Simulation summary

* La2CoNiGe4 in Amm2, no. 38: r2SCAN distance to the convex hull 0.0 meV atom⁻¹, cohesive energy Ec 4.83 eV/atom, N(EF) 0.33 per eV per atom, γ_bare 6.24 mJ/(mol K²), calculated density 7.35 g/cc
* Ba2InGa2As4 in C2/m: r²SCAN+rVV10 distance to the convex hull 107 meV atom⁻¹, cohesive energy Ec 3.58 eV/atom, N(EF) 0.25 per eV per atom, γ_bare 5.31 mJ/(mol K²), calculated density 5.82 g/cc
* VSe2 in P2_1/m, no. 11: r²SCAN+rVV10 distance to the convex hull 12 meV atom⁻¹, cohesive energy Ec 4.29 eV/atom, N(EF) 0.28 per eV per atom, γ_bare 2.01 mJ/(mol K²), calculated density 5.57 g/cc
* Mg4NiRh5 in P4/mmm, no. 123: r2SCAN distance to the convex hull 32 meV atom⁻¹, cohesive energy Ec 4.22 eV/atom, N(EF) 0.53 per eV per atom, γ_bare 12.6 mJ/(mol K²), calculated density 7.78 g/cc
* Ba2Ag3ZnIn4 in P-4m2, no. 115: r2SCAN distance to the convex hull 46 meV atom⁻¹, cohesive energy Ec 2.74 eV/atom, N(EF) 0.57 per eV per atom, γ_bare 13.4 mJ/(mol K²), calculated density 6.99 g/cc
* Hf3TiZn2 in P4/mmm: r2SCAN distance to the convex hull 47 meV atom⁻¹, cohesive energy Ec 4.60 eV/atom, N(EF) 0.65 per eV per atom, γ_bare 9.18 mJ/(mol K²), calculated density 10.64 g/cc, formation energy per atom including spin-orbit coupling -0.155 eV/atom
* Hf2In5 in P4/mbm: r2SCAN distance to the convex hull 0.0 meV atom⁻¹, cohesive energy Ec 3.78 eV/atom, N(EF) 0.46 per eV per atom, γ_bare 7.63 mJ/(mol K²), calculated density 9.50 g/cc, formation energy per atom including spin-orbit coupling -0.255 eV/atom
* LaMg2SnGe in I4mm, no. 107: r2SCAN distance to the convex hull 44 meV atom⁻¹, cohesive energy Ec 3.47 eV/atom, N(EF) 0.48 per eV per atom, γ_bare 5.60 mJ/(mol K²), calculated density 5.12 g/cc, formation energy per atom including spin-orbit coupling -0.576 eV/atom
* Sr3PdCu in P2_1/m, no. 11: r2SCAN distance to the convex hull 57 meV atom⁻¹, cohesive energy Ec 2.93 eV/atom, N(EF) 0.59 per eV per atom, γ_bare 6.95 mJ/(mol K²), calculated density 4.31 g/cc
* CaScNi2Si4 in Amm2, no. 38: r2SCAN distance to the convex hull 10 meV atom⁻¹, cohesive energy Ec 4.94 eV/atom, N(EF) 0.33 per eV per atom, γ_bare 6.24 mJ/(mol K²), calculated density 4.17 g/cc
* HfPtAu in I4mm, no. 107: r2SCAN distance to the convex hull 6 meV atom⁻¹, cohesive energy Ec 6.13 eV/atom, N(EF) 0.31 per eV per atom, γ_bare 2.22 mJ/(mol K²), calculated density 17.85 g/cc, formation energy per atom including spin-orbit coupling -0.973 eV/atom
* Ba3Rh2Bi4 in C2/m, no. 12: r²SCAN+rVV10 distance to the convex hull 54 meV atom⁻¹, cohesive energy Ec 3.91 eV/atom, N(EF) 0.45 per eV per atom, γ_bare 9.54 mJ/(mol K²), calculated density 8.56 g/cc, formation energy per atom including spin-orbit coupling -0.723 eV/atom
* TaNiTe5 in Cmcm, no. 63: r²SCAN+rVV10 distance to the convex hull 0.0 meV atom⁻¹, cohesive energy Ec 4.01 eV/atom, N(EF) 0.27 per eV per atom, γ_bare 4.41 mJ/(mol K²), calculated density 7.80 g/cc, formation energy per atom including spin-orbit coupling -0.322 eV/atom
* VNi4Pd3 in I4/mmm, no. 139: r2SCAN distance to the convex hull 86 meV atom⁻¹, cohesive energy Ec 4.51 eV/atom, N(EF) 0.80 per eV per atom, γ_bare 15.12 mJ/(mol K²), calculated density 10.11 g/cc
* Sr2HfZrP4 in P2/m, no. 10: r2SCAN distance to the convex hull 0.0 meV atom⁻¹, cohesive energy Ec 5.06 eV/atom, N(EF) 0.10 per eV per atom, γ_bare 1.76 mJ/(mol K²), calculated density 5.15 g/cc, formation energy per atom including spin-orbit coupling -1.415 eV/atom
* Na4TlCu3F12 in Im-3, no. 204: r²SCAN+U distance to the convex hull 101 meV atom⁻¹, N(EF) 0.76 per eV per atom, γ_bare 35.8 mJ/(mol K²), calculated density 4.51 g/cc, formation energy per atom including spin-orbit coupling -2.259 eV/atom